- tetragonal lead titanium oxide: MACE-MPA-0+D3(BJ) (machine-learned potential) unit-cell volume (Z = 1) 64.78 Å³